Simulation summary

BiNiO3 (P-1), start: r²SCAN / spin-polarised G₀W₀@r²SCAN / r²SCAN-based G₀W₀ offset of the lowest unoccupied d level above the conduction band edge: 1.81 eV